| Compound | Space group | System | Method | Result |
|---|---|---|---|---|
| Co5Al6 | Immm | (011) surface, ending in Al over Co and Al | r2SCAN | atom-projected moment m of the Co atoms closest to the surface 1.30 μ_B |
| LaSF | Pnma | - | r2SCAN | average La Bader charge 2.11 e; average S Bader charge -1.29 e; average F Bader charge -0.82 e |